DFT results

Compound & Functional & Remark & Result \\
\hline
CuZn(110)/TaN-terminated Ta$_2$N($\bar{1}$2$\bar{1}$1) (ε-Fe2N structure) interface & r2SCAN+rVV10 & - & W$_{sep}$ 3.08 J/m2; work of adhesion (limited to the metal's work of cohesion) 3.08 J/m2; θ$_c$ 24.5 °; interfacial separation 2.09 Å \\
Cmcm ZrSi$_2$(010) on top of Pm$\bar{3}$m BaNbO$_3$(100) & r2SCAN+rVV10 & - & W$_{sep}$ 2.46 J/m2; shortest film–substrate distance 2.18 Å; work function of ZrSi$_2$ minus that of BaNbO$_3$ 0.860 eV \\
P2/c GdTaO$_4$(001) on top of Pca2$_1$ HfO$_2$(210) & r2SCAN+rVV10 & - & W$_{sep}$ 1.79 J/m2; shortest film–substrate distance 2.09 Å; interfacial dipole -0.204 eV \\
C2/m NbSb2(001) on P21/c HfO2(11-1) & r2SCAN+rVV10 & this method failed a lab check: work of separation & W$_{sep}$ 1.50 J/m2 \\
P6$_3$/mmc Ti$_3$AlC$_2$(0001) on top of P2$_1$/m ZrSe$_3$(001) & r2SCAN+rVV10 & this method failed a lab check: work of separation & W$_{sep}$ 3.27 J/m2 \\
Fm$\bar{3}$m HoAs(100) on top of Cmce Ba$_5$Sb$_4$(100) & r2SCAN+rVV10 & this method failed a lab check: work of separation & W$_{sep}$ 0.817 J/m2 \\
2L-WS$_2$ (SG 160) & r2SCAN+rVV10 & this method failed a lab check: work of separation & work of separation W$_{sep}$ 0.339 J/m2 \\
R$\bar{3}$m Ba$_2$NF(10$\bar{1}$4) on top of Pnma SrHfO$_3$(101) & r2SCAN+rVV10 & - & W$_{sep}$ 2.62 J/m2; shortest film–substrate distance 2.07 Å; interfacial dipole -1.49 eV \\
R-3m Bi3Se4(0001) on Pm-3n Nb3Sn(111) & r2SCAN+rVV10 & - & W$_{sep}$ 2.96 J/m2; shortest film–substrate distance 2.59 Å; work function of Bi$_3$Se$_4$ minus that of Nb$_3$Sn 1.28 eV \\
P-3m1 SrMg2As2(0001) on F-43m CdTe(111)B & r2SCAN+rVV10 & - & W$_{sep}$ 0.91 J/m2; shortest film–substrate distance 2.51 Å; interfacial dipole 0.19 eV \\
I$\bar{4}$ Ti$_3$Ge(101) on top of Pnnm NiSb$_2$(010) & r2SCAN+rVV10 & - & W$_{sep}$ 2.60 J/m2; shortest film–substrate distance 2.48 Å; work function of Ti$_3$Ge minus that of NiSb$_2$ -0.96 eV \\
Fm$\bar{3}$m Ag(100) on top of C2/m Sc$_2$Si$_2$O$_7$(110), lattice match 3 & r2SCAN+rVV10 & this method failed a lab check: work of separation & W$_{sep}$ 0.588 J/m2 \\